Simulation summary

r2SCAN predicts that Heusler MnRu2Si (remark: other calculations of this phase find no net moment) has a magnetic moment of 3.08 μB per formula unit. r2SCAN gives Na2TlGdCl6 (P21, no. 4) (remark: the magnetic order is undecided) a magnetic moment of 7.0 μB per formula unit.